Compound, Symmetry, System, Theory, Remark, Result
Nb2AuC, R3m, -, DFT-r2SCAN, -, bulk modulus B 201 GPa
MgWRh6, P4/mmm, -, DFT-r2SCAN, -, bare conduction-electron plasma energy Ep 5.19 eV; lowest bare plasma energy over all polarisations 5.12 eV; plasmonic figure of merit −ε′/ε″ at 633 nm 0.27; total solar absorptance of an opaque surface 30 %; fraction of daylight transmitted by a 10-nm-thick film 10 %; hyperbolic window width 0.00 eV
Ca3Rh, C2/m, -, vdW-DF-cx, -, cell volume per atom 32.5 Å^3/atom
HfTiVSe6, Cm, "nanosheet, 1 monolayer", r2SCAN+D3(BJ), -, work function 5.82 eV
YCo2Si2, I4/mmm, -, DFT-r2SCAN, -, shear elastic modulus 109 GPa
Mg2TeSe, I-42d, at 300 K, r2SCAN+rVV10, -, lattice thermal conductivity κL of an individual 100 nm crystallite along the a axis 4.8 W/m·K; b-axis lattice thermal conductivity of a single 100 nm grain 4.8 W/m·K; κL ∥ c (within one 100 nm grain) 4.5 W/m·K
B in the Rh matrix (T = 700 K), -, -, DFT-r2SCAN, -, ΔG_seg (bulk → GB) -1.075 eV; E_seg at the most stable site -1.169 eV; solute misfit volume 8.782 Å³
Cu6Sn5(110) [C2/c]/PrH2(110) [Fm-3m] stack, -, -, r2SCAN+rVV10, -, work of separation (WoS) 1.57 J/m^2; minimum interfacial distance 1.64 Å; contact potential difference Φ(Cu6Sn5) − Φ(PrH2) 2.58 eV
ordered CuTe0.5Se0.5, R3m, -, DFT-r2SCAN, -, "perceptual lightness L* 85; CIELAB a* (+ red, − green) 0.00; b* value 60; CIELAB chroma C* 60"
Sr2YPt4Zn3, P-4m2, -, DFT-r2SCAN, -, Im ε_inter at ħω = 3 eV 9.2; Im ε_inter at ħω = 5 eV 5.9
Nb3Pb on amorphous Al2O3, -, -, DFT-r2SCAN, a learned potential made the glass, work function of the separated electrode 4.19 eV; work of adhesion Wad for rigid separation 0.800 J/m^2
Fe3CoAs4, Pm, -, DFT-r2SCAN, -, Fe 3d orbital occupancy per atom 6.9; occupied Fe 3d band center relative to the Fermi level -2.59 eV; Co 3d orbital occupancy per atom 8.0; occupied Co 3d band center relative to the Fermi level -2.07 eV; As 4s orbital occupancy per atom 1.7; occupied As 4s band center relative to the Fermi level -12.02 eV
Y3Ni2Al6, Im-3m, -, DFT-r2SCAN, -, electronic density of states at the Fermi level N(EF) 0.28 per eV per atom
Li3AgAt4, I-42m, -, r2SCAN+rVV10, -, formation enthalpy -0.87 eV/atom
zinc monoarsenide (ZnAs), Pbca, "(001) facet, terminated by Zn over As", DFT-r2SCAN, -, mean in-plane tensile surface stress -0.9 N/m
Rb2K2BeAs2, R-3m, -, LDA+SOC, -, average electron effective mass 0.25 m_0